r-boron nitride [R3m]
functional: r²SCAN+D4
cell volume V (hexagonal axes, 6 atoms): 53.40 Å³
volume per atom: 8.900 Å³

Na4CuO3 [Cc]
functional: r²SCAN+U
cell volume V: 461.1 Å³
number of formula units Z: 4

Ba3Sb2O [Cmcm]
functional: r²SCAN+rVV10
cell volume V (Z = 4): 813.1 Å³

Cd2SnMgO4 [P4mm]
functional: DFT-PBE
cell volume V (Z = 1): 122.6 Å³
volume per atom: 15.32 Å³

CdHgSeTe [Pm]
functional: PET-OMat-S (machine-learned potential)
cell volume V: 267.6 Å³
number of formula units Z: 2

sinoite (disilicon dinitride oxide)
functional: DFT-r2SCAN
cell volume V (20 atoms): 237.4 Å³

GaAl2BN4 [P3m1]
functional: DFT-PBEsol
cell volume V (Z = 1): 76.65 Å³
volume per atom: 9.581 Å³

TaNbMo2 [Fm-3m]
functional: rMS-RPBEl
cell volume V: 264.9 Å³
number of atoms in the cell: 16

SrCa [Pm-3m]
functional: DFT-r2SCAN
cell volume V: 99.40 Å³
number of atoms in the cell: 2

Pb2HfO4 [I4/mmm]
functional: DFT-HSE06
cell volume V (Z = 2): 215.2 Å³

Sr2TaSnO6 [P4/mmm]
functional: DFT (LDA)
cell volume V: 132.5 Å³
number of atoms in the cell: 10

Mo3Cd [Pm-3n]
functional: DFT-HSE06
cell volume V (Z = 2): 128.6 Å³
volume per atom: 16.07 Å³